First-principles data

formula & theory & remark & result \\
\hline
amorphous Al-Si-O-N (cation ratio Al:Si = 65:35, N/(N+O) = 0.18) & r2SCAN+rVV10 & a learned potential made the glass & mean Born charge (Al) 2.78 e; mean Born charge (N) -2.12 e; mean Born charge (O) -1.85 e; mean Born charge (Si) 3.18 e \\
amorphous Si57C31N12 at 2.736 g/cm³ & r2SCAN+rVV10 & a learned potential made the glass & mean Born charge (C) -2.73 e; mean Born charge (N) -3.20 e; mean Born charge (Si) 2.16 e \\
amorphous SnHfInO$_x$ (Sn:Hf:In = 80:15:5) & r2SCAN+rVV10 & a learned potential made the glass & mean Born charge (Hf) 4.96 e; mean Born charge (In) 3.49 e; mean Born charge (O) -2.15 e; mean Born charge (Sn) 4.17 e \\
amorphous Hf-Zr-O-N (cation ratio Hf:Zr = 62:38, N/(N+O) = 0.47) & r2SCAN+rVV10 & a learned potential made the glass & mean Born charge (Hf) 4.87 e; mean Born charge (N) -3.40 e; mean Born charge (O) -2.77 e; mean Born charge (Zr) 5.06 e \\
amorphous As–Se–S (39 at.% As, 21 at.% Se and 40 at.% S) & r2SCAN+rVV10 & a learned potential made the glass & mean Born charge (As) 1.90 e; mean Born charge (S) -1.31 e; mean Born charge (Se) -1.02 e \\
amorphous gallium tin indium oxide (Ga$_{0.39}$Sn$_{0.32}$In$_{0.29}$O$_{1.66}$) & r2SCAN+rVV10 & a learned potential made the glass & mean Born charge (Ga) 3.03 e; mean Born charge (In) 3.31 e; mean Born charge (O) -2.06 e; mean Born charge (Sn) 4.00 e \\
amorphous TaGeO$_x$ (Ta:Ge = 95:5) & r2SCAN+rVV10 & a learned potential made the glass & mean Born charge (Ge) 3.94 e; mean Born charge (O) -2.48 e; mean Born charge (Ta) 6.23 e \\
amorphous Si$_{0.72}$Al$_{0.28}$O$_x$ & r2SCAN+rVV10 & a learned potential made the glass & mean Born charge (Al) 2.67 e; mean Born charge (O) -1.63 e; mean Born charge (Si) 3.18 e \\
amorphous Al$_{0.65}$Ti$_{0.19}$La$_{0.16}$O$_x$ & r2SCAN+rVV10 & a learned potential made the glass & mean Born charge (Al) 2.86 e; mean Born charge (La) 4.08 e; mean Born charge (O) -2.06 e; mean Born charge (Ti) 4.05 e \\